Calculated properties

BCuSSe (Cc, No. 9)
functional: strained cells' stresses (r2SCAN)
longitudinal (P-wave) modulus fed into AMSET: 190 GPa